compound; symmetry; case; functional; remark; result
Ca5Ga6La; Cmmm, No. 65; -; DFT-r2SCAN; -; "average Bader volume of Ca 14.8 Å³; average Bader volume of La 25.1 Å³; average Bader volume of Ga 33.1 Å³"
RhRu3Ti4; Pmmm, No. 47; -; DFT-r2SCAN; -; "mean Bader effective charge Q_B of Ti 1.45 e; mean Bader effective charge Q_B of Ru -1.45 e; mean Bader effective charge Q_B of Rh -1.47 e"
Mg(0001) on SrF2(110) (fluorite structure); -; -; r2SCAN+rVV10 with HSE06 band edges; -; Φ_Bn 2.25 eV
K3O6RhSr2; C2/m, No. 12; -; r2SCAN shifted to the HSE06 gap; -; "calculated onset energy in excess of the band gap E_g 0.02 eV; energy at which direct absorption first reaches 10 per micrometre 1.71 eV; direct optical absorption coefficient α at λ = 589 nm 0.58 per μm; photovoltaic efficiency limit of a 0.5 μm film from direct optical transitions 20.6 %"
Mg7Zr2; P-31m, No. 162; -; DFT-r2SCAN; -; enthalpy of formation 0.06 eV per atom
chalcopyrite N2SnZn; I-42d, No. 122; -; HSE06 + spin-orbit coupling; -; electrical conductivity per relaxation time σ/τ of the undoped material at 900 K 0.0061 ×10¹⁸ per Ω m s
F6SnTi; P2/c, No. 13; -; r2SCAN+rVV10; -; "ΔE_hull 31 meV atom⁻¹; cohesive energy E_c 4.92 eV per atom; ρ 3.79 g/cm3; formation enthalpy with spin-orbit coupling -3.205 eV per atom"
AgLa3Mg2; Cmmm, No. 65; -; DFT-r2SCAN; -; "EFG V_zz (Mg) -0.06 ×10²¹ V/m²; EFG asymmetry (Mg) 0.74; Mg quadrupolar coupling magnitude 0.266 MHz; highest NQR transition frequency for Mg 0.073 MHz; EFG V_zz (Ag) -4.67 ×10²¹ V/m²; EFG asymmetry (Ag) 0.09"
Pb2Cu2Br7; C2/m; -; r2SCAN+rVV10; -; calculated band gap E_g 0.31 eV
Ce2Fe2O5S2; I4/mmm; -; r2SCAN shifted to the HSE06 gap; -; "calculated onset energy in excess of the band gap E_g 0.12 eV; energy at which direct absorption first reaches 10 per micrometre 1.50 eV; direct optical absorption coefficient α at λ = 589 nm 26 per μm; photovoltaic efficiency limit of a 0.5 μm film from direct optical transitions 30.1 %"
ZrAgIn; F-43m; -; HSEsol; without LO-TO splitting; ω_max(Γ) 194 cm-1
Si; -; electrons; r2SCAN + spin-orbit coupling; The undoped crystal's own electrons and holes change the coefficient by 10 μV/K or more up to 10¹⁹ per cm³ at 900 K, and the second set's often at heavier doping and lower temperature too. Those values hang on the gap, and on giving electrons and holes the same relaxation time. r2SCAN usually makes a gap too narrow. HSE06 gives these bands a gap of 1.13 eV; "S (600 K, doping 1e+18 cm⁻³) -600 μV K⁻¹; S (600 K, doping 1e+19 cm⁻³) -407 μV K⁻¹; S (600 K, doping 1e+20 cm⁻³) -220 μV K⁻¹; S (600 K, doping 1e+21 cm⁻³) -87 μV K⁻¹"
Sc3Mg8; R-3m; -; DFT-r2SCAN; -; number of interstitial electrons per formula unit 0.74
BNdO3; Pnma, No. 62; -; DFT-r2SCAN; -; bulk modulus B 124 GPa
mullite-type Al5BO9; -; -; DFT-r2SCAN; -; "11 component of the elastic stiffness tensor in Voigt notation 341 GPa; 12 component of the elastic stiffness tensor in Voigt notation 112 GPa; 13 component of the elastic stiffness tensor in Voigt notation 134 GPa; 22 component of the elastic stiffness tensor in Voigt notation 240 GPa; 23 component of the elastic stiffness tensor in Voigt notation 124 GPa; 33 component of the elastic stiffness tensor in Voigt notation 267 GPa"
Sc6AuBi2; P-62m; -; DFT-r2SCAN; -; "magnetisation μ_0M 0.29 T; P(E_F) 48 %"
As3InSr3; Pnma, No. 62; -; r2SCAN+rVV10; -; "effective mass of holes in the b direction 0.26 m0; effective mass of holes in the c direction 0.89 m0; a-axis hole mass m_h,a 1.2 m0"
CaSb2Zn2; P-3m1, No. 164; -; HSE06 + spin-orbit coupling; -; "S_undoped(300 K) -147 μV K⁻¹; S_undoped(600 K) -115 μV K⁻¹; S_undoped(900 K) -102 μV K⁻¹"
AlBaGaTe4; P4/nbm, No. 125; F_Te, Δμ at the growth limit of lowest defect ΔH_f; r2SCAN+rVV10 with HSE06 band edges; -; "ΔE_f(q = +1) with the Fermi energy at the VBM 0.75 eV; ΔE_f(q = -1) with the Fermi energy at the VBM 3.42 eV"
NiRu6Ta5; Immm, No. 71; -; PBEsol+DMFT at 600 K with a fixed double counting, paramagnetic; -; "DMFT gap in the paramagnetic phase 0.0 eV; DMFT mass enhancement 1.11; Sommerfeld constant per formula unit calculated within DMFT 18.0 mJ/(mol K²); instantaneous local moment (DFT+DMFT) 1.493 μ_B; long-lived local magnetic moment (DMFT) 0.08 μ_B"
YSbBr6; C2; -; r2SCAN + spin-orbit coupling; -; r2SCAN+SOC band gap 3.04 eV
CuLiS3Zr; P21/m, No. 11; -; DFT-r2SCAN; -; calculated band gap E_g 0.60 eV
CsTlPdCl4; Pmmm; -; r2SCAN+rVV10; -; "mean Bader effective charge Q_B of Cs 0.87 e; mean Bader effective charge Q_B of Tl 0.76 e; mean Bader effective charge Q_B of Pd 0.65 e; mean Bader effective charge Q_B of Cl -0.57 e"
GaN; -; (In_Ga + V_Ga) complex; DFT-HSE06; "In_Ga–v_Ga(+1) can rearrange into a lower defect; In_Ga–v_Ga can rearrange into a lower defect"; "E(+/0) - E_VBM 0.68 eV; donor ionization energy (+/0) 2.52 eV"